Computed values

We ran r2SCAN meta-GGA on BaZnSn [P63/mmc] and found that its volume of the conventional unit cell (12 atoms) is 380.4 Å³. We ran DFT (PBEsol) on Mn3Ag2 [I4/mmm] (remark: doubtful) and found that its unit cell volume is 136.9 Å³ and its number of atoms in the cell is 10.